First-principles data

* ScPtNiGa [P-6m2]: DFT (PBEsol) unit-cell volume 123.8 Å³, number of formula units Z 2
* CuAlBr3Cl [P1, #1]: r2SCAN+rVV10 unit-cell volume 160.4 Å³, number of atoms in the cell 6
* ZrTiPbO2 [Cmcm, #63]: MACE-MPA-0 (machine-learned potential) unit-cell volume 308.9 Å³, number of atoms in the cell 20
* BiBr3 [P21/c]: r2SCAN+rVV10 unit-cell volume (16 atoms) 501.4 Å³
* YZr3N4 [Pm-3m]: r2SCAN+rVV10 unit-cell volume (Z = 1) 100.1 Å³
* MoRh [P4/mmm, #123]: OFR2 unit-cell volume 28.66 Å³, number of atoms in the cell 2
* RbK5P2 [P3m1, #156]: DFT (PBEsol) unit-cell volume 277.6 Å³, number of formula units Z 1
* TiMoP2 [P63/mmc, #194]: r2SCAN meta-GGA unit-cell volume (8 atoms) 118.1 Å³, volume per atom 14.77 Å³
* Ba2AuO2Br [R-3m, #166]: DFT (PBEsol) unit-cell volume (hexagonal axes) 471.3 Å³, number of formula units Z 3
* Ba2PdAl [R3m, #160]: r2SCAN+rVV10 unit-cell volume (hexagonal axes) 458.3 Å³, number of atoms in the cell 12, volume per atom 38.19 Å³
* FeNiP [P-62m, #189]: BEEF-vdW unit-cell volume 99.22 Å³, number of atoms in the cell 9
* Ga4SiO8 [C2/m, #12]: r2SCAN meta-GGA unit-cell volume 271.7 Å³, number of formula units Z 2
* Ca2InGaN2 [P4mm]: SG4 unit-cell volume 100.2 Å³, number of formula units Z 1, volume per atom 16.69 Å³
* Pb7SnS4Se4 [Cmmm]: r2SCAN meta-GGA unit-cell volume 884.1 Å³, number of formula units Z 2
* NiIrBe [I4mm, #107]: r2SCAN meta-GGA unit-cell volume 64.80 Å³, number of formula units Z 2
* ZrInAl2 [P4/mmm, #123]: HSEsol+SOC unit-cell volume (4 atoms) 73.34 Å³, volume per atom 18.34 Å³